DFT results

Stillinger-Weber (force field) run on rhombohedral Hg1 Te5 Zn4 in R3m, +1% uniaxial strain along [0001] finished: energy difference ΔE with respect to the unstrained lattice = 0.510 meV/atom, uniaxial stress (tension positive) = 0.564 GPa